amorphous Zr83Lu17 oxide by r2SCAN (remark: a learned potential made the glass) => static relative permittivity 22.355
Ca5PtAu4 (P4/mmm) by r2SCAN => unscreened free-carrier plasma energy ħω_p 6.11 eV, minimum unscreened plasma energy over polarizations 6.01 eV, lowest-energy plasmon 10.81 eV, Q<sub>LSP</sub> (−ε′/ε″) at 633 nm 0.52, total solar absorptance of an opaque surface 33 %, visible light transmission (VLT) through a 10 nm film 42 %
Zn<sub>2</sub>AlBiO<sub>6</sub> (R3), -1% equibiaxial strain in (11-20) by r2SCAN => V/N 10.7 Å^3/atom
β-trisilicon tetranitride, point defect Au<sub>i</sub> by HSE06 => (+1/0) level relative to the valence band maximum 3.32 eV, (+1/0) level's depth below the conduction band minimum 2.45 eV, (0/-1) level relative to the valence band maximum 3.48 eV, (0/-1) level's depth below the conduction band minimum 2.28 eV
Mg<sub>2</sub>NbN<sub>3</sub> (C2/c), calculated at 600 K by r2SCAN => size of cubic forces relative to harmonic forces in per cent for classical thermal motion 18, 100 × τ<sub>4ph</sub>⁻¹/τ<sub>total</sub>⁻¹ for heat-carrying modes 8, tunnelling contribution as a percentage of thermal conductivity 8
CaCuAl (Pnma), (100) face, d<sub>slab</sub> = 10.5 Å by r2SCAN => surface energy per unit area 1.13 J/m²
MgTaIr2 (P4/mmm), (110) surface, 8.5 Å film by r2SCAN+rVV10 => work function φ 4.79 eV
SrCuScSe<sub>3</sub> (P2<sub>1</sub>/m), negative charge carriers (e⁻) by r2SCAN+SOC (remark: The undoped crystal's own electrons and holes change the coefficient by 10 μV/K or more up to 10¹⁸ per cm³ at 600 K and up to 10¹⁹ at 900 K, and the second set's often at heavier doping and lower temperature too. Those values hang on the gap, and on giving electrons and holes the same relaxation time. r2SCAN usually makes a gap too narrow. HSE06 gives these bands a gap of 1.27 eV) => thermopower at room temperature for a doping level of 1e+18 cm⁻³ -505 μV K⁻¹, thermopower at room temperature for a doping level of 1e+19 cm⁻³ -308 μV K⁻¹, thermopower at room temperature for a doping level of 1e+20 cm⁻³ -118 μV K⁻¹, thermopower at room temperature for a doping level of 1e+21 cm⁻³ -17 μV K⁻¹
Pnma SrNbO3(010) on Pnnm Bi2O2S(110) by r2SCAN+rVV10 => shortest interatomic distance across the interface 1.83 Å
Mg<sub>6</sub>ZnBi (Amm2) by r2SCAN => ρλ along the worst axis 21.5 ×10⁻¹⁶ Ω m²
Zr8GeSi7 (P-1) by r2SCAN => calculated band gap 0.00 eV
Mg2CoIn (Cmcm) by r2SCAN => average atomic basin volume of magnesium from Bader analysis 7.6 Å^3, average atomic basin volume of cobalt from Bader analysis 31.0 Å^3, average atomic basin volume of indium from Bader analysis 30.5 Å^3
Sc<sub>5</sub>Mg<sub>2</sub>Hf (I4/mmm) by r2SCAN => N(E<sub>F</sub>) with SOC 0.84 per eV per atom, cohesive energy with SOC 3.69 eV per atom
La<sub>4</sub>HfAs<sub>5</sub> (I4) by r2SCAN+rVV10 => V/N 27.1 Å^3/atom
ordered LiI<sub>0.5</sub>Br<sub>0.5</sub> (P3m1) by r2SCAN+rVV10 => number of electrons in occupied 5p states per I atom 5.7, barycentre of the filled part of the I 5p band referenced to the valence band edge E<sub>v</sub> -1.04 eV, number of electrons in occupied 4p states per Br atom 5.7, barycentre of the filled part of the Br 4p band referenced to the valence band edge E<sub>v</sub> -1.95 eV
P-4m2 AlInAs2(100) [zincblende (110)] on F-43m GaSb(110) by r2SCAN+rVV10 (remark: not checked against measurements) => hole barrier from the film into the substrate -0.89 eV, electron barrier from the substrate into the film -0.05 eV
RuAl4 (Cm) by r2SCAN => average atomic basin volume of ruthenium from Bader analysis 34.1 Å^3, average atomic basin volume of aluminum from Bader analysis 10.1 Å^3
chalcopyrite silver aluminum disulfide (I-42d) by r2SCAN => temperature coefficient of the valence band edge at room temperature (fixed lattice) 0.29 meV/K, zero-point renormalization of the valence band maximum at fixed lattice parameters 84 meV, fixed-lattice ΔE<sub>VBM</sub>(300 K) 140 meV
In<sub>0.5625</sub>Al<sub>0.4375</sub>As<sub>0.3125</sub>Sb<sub>0.6875</sub>/In<sub>0.25</sub>Al<sub>0.75</sub>As<sub>0.125</sub>Sb<sub>0.875</sub> interface on GaSb(001) by HSE06+SOC => hole barrier from the first layer into the second layer 0.080 eV, calculated energy gap of the first layer 0.783 eV, calculated energy gap of the second layer 1.375 eV
4H-carborundum (P6<sub>3</sub>mc), defect pair of Al at the Si position and vanadium at the Si position by HSE06 (remark: shallow levels aren't counted) => highest stable q 0 e, minimum stable charge -2 e
MoNi<sub>2</sub>Pd<sub>5</sub> (Pbam) by r2SCAN => ħω_p 3.28 eV, r.m.s. Fermi speed 2.70 ×10⁵ m/s, electrical resistivity times electron MFP 15.4 ×10⁻¹⁶ Ω m², smallest intraband plasma frequency 2.42 eV, maximum plasma frequency 3.99 eV, ρλ product along the best axis 11.8 ×10⁻¹⁶ Ω m²
GdNbO4 (P2/c) by HSE06 => magnetic moment 1.17 μB per atom
cubic CoSrKH₆ (F-43m), point defect Va_H, in equilibrium with the phases into which the crystal would decompose by r2SCAN with HSE06 band edges => charge-state +1 formation energy (E<sub>F</sub> at the VB maximum) -1.42 eV, charge-state 0 formation energy (E<sub>F</sub> at the VB maximum) 0.71 eV, charge-state -1 formation energy (E<sub>F</sub> at the VB maximum) 5.02 eV
Zr<sub>3</sub>SnO<sub>8</sub> (P-43m) by r2SCAN => Zr root mean square displacement (1D RMSD) at 0 K 0.033 Å, Sn root mean square displacement (1D RMSD) at 0 K 0.032 Å, O root mean square displacement (1D RMSD) at 0 K 0.055 Å
delafossite PtCoO<sub>2</sub>, point defect W<sub>Pt</sub>, 1 out of 7 by HSE06 (remark: doubtful) => substitutional energy 0.58 eV
TiZr<sub>4</sub>S<sub>3</sub>Se<sub>7</sub> (P3m1) by r2SCAN+D3(BJ) => mass density 4.901 g/cm³, ⟨d<sub>NN</sub>⟩ 2.612 Å, cell length a 3.707 Å, c lattice constant 30.22 Å, mean Ti-site bond distance (CN = 6) 2.585 Å
KCuPdF<sub>6</sub> (P2) by r2SCAN => E above hull 64 meV per atom, atomisation energy per atom 3.52 eV per atom, mass density 3.71 g/cm³
barium hypomanganate (R-3m) by spin-polarised G0W0 from HSE06 (with PBEsol+U's spin-orbit coupling added) => conduction band edge spin splitting (HSE06+G0W0 with SOC) 0.00 eV, QP band gap E<sub>g</sub> (G0W0/HSE06, with SOC) 4.15 eV, onset of unoccupied d states measured from E<sub>C</sub> (G0W0+SOC, HSE06 starting point) 0.00 eV
double perovskite La<sub>2</sub>MgPtO<sub>6</sub>, (111) face, O termination above 3 O, from the bulk band edges by r2SCAN => E<sub>vac</sub> − E<sub>CBM</sub> 2.91 eV
Sr5V3O12(O2) (P63/m) by r2SCAN => V<sub>zz</sub> at the V nucleus -2.39 ×10²¹ V/m², quadrupole asymmetry parameter for vanadium 0.19, V NQCC (absolute value) 3.00 MHz, highest zero-field quadrupole resonance frequency of the V nuclei 0.641 MHz
AgBS<sub>2</sub> (R3c), point defect P<sub>S</sub>, Wyckoff position 18b at (0.13, 0.02, 0.12), most favourable chemical potential limit for the defect by r2SCAN with HSE06 band edges (remark: further charges may be stable) => E<sub>form</sub> (E<sub>F</sub> at midgap) 1.28 eV
GaP<sub>1−x</sub>Sb<sub>x</sub> (x = 0.75)/In<sub>0.875</sub>Al<sub>0.125</sub>As<sub>0.5</sub>P<sub>0.5</sub> interface on InP(110) by HSE06+SOC => electron barrier from the first layer into the second layer -0.498 eV, hole barrier from the first layer into the second layer 0.754 eV, calculated energy gap of the first layer 0.861 eV, calculated energy gap of the second layer 1.12 eV